Simulation summary

monoclinic ordered Sn0.5Si0.5O2 (P21, monoclinic) was studied in GGA-PBEsol, where its volume of the conventional unit cell equals 215.8 Å³ and its number of atoms in the cell equals 12.
tetragonal Pt4Cu (I4/mmm, tetragonal) was studied in AM05, where its unit cell volume (Z = 2) equals 141.7 Å³.
Within revPBE+D3, MnSiO3 (P21/c) (remark: D3 may have made this false) is found to have a unit cell volume (40 atoms) of 446.4 Å³ and a volume per atom of 11.16 Å³.
Within r²SCAN, orthorhombic Sc3GaN4 (Pmmm, orthorhombic) is found to have a volume of the unit cell of 88.11 Å³ and a number of formula units Z of 1.